[r²SCAN] In3Ga2AsBi4 (R3m) (remark: metallic, and in good metals electrons carry most of the heat; the lattice part leaves out scattering by electrons, so may be too high): min. optical phonon freq. at Γ (imag. as negative) = 20.22 cm-1, directionally averaged lattice thermal conductivity κL at 300 K = 3.566 W/(m K), phonon thermal conductivity perpendicular to the c-axis at 300 K = 4.160 W/(m K), isotopically pure lattice thermal conductivity κ_pure at 300 K, averaged over x, y and z = 3.575 W/(m K)
[r²SCAN] CoSi (Immm), at the lattice parameters of RuSi (remark: doubtful: differences from other cells or methods may come from unequal k-meshes, smearings or other settings): min. optical phonon freq. at Γ (imag. as negative) = 154.6 cm-1